First-principles data

compound, theory, vibrational Helmholtz free energy at 50 K [meV/atom], vibrational Helmholtz free energy at 100 K [meV/atom], vibrational Helmholtz free energy at 200 K [meV/atom], vibrational Helmholtz free energy at 298 K [meV/atom], vibrational Helmholtz free energy at 600 K [meV/atom], vibrational Helmholtz free energy at 1000 K [meV/atom]
calcium scandium silicate garnet, DFT-r2SCAN, 82, 82, 76, 64, -6, -153
jarosite-type RbFe₃(SeO₄)₂(OH)₆, r²SCAN+U, 125, 124, 116, 102, 28, -119